Simulation summary

r²SCAN+rVV10 predicts that ZrP2Se [Pm] has a plasma frequency ω_p of 0.67 eV, a root-mean-square Fermi velocity of 2.48 ×10⁵ m/s, a ρλ of 304 ×10⁻¹⁶ Ω m², a smallest principal plasma frequency of 0.39 eV, a maximum plasma frequency of 0.83 eV and a figure of merit ρλ along the optimal transport axis of 202 ×10⁻¹⁶ Ω m².
DFT (r2SCAN) predicts that intermetallic Sr5Ag2 [C2/c] has a plasma frequency ω_p of 2.21 eV, a root-mean-square Fermi velocity of 3.03 ×10⁵ m/s, a ρλ of 32.6 ×10⁻¹⁶ Ω m², a smallest principal plasma frequency of 1.98 eV, a maximum plasma frequency of 2.47 eV and a figure of merit ρλ along the optimal transport axis of 27.5 ×10⁻¹⁶ Ω m².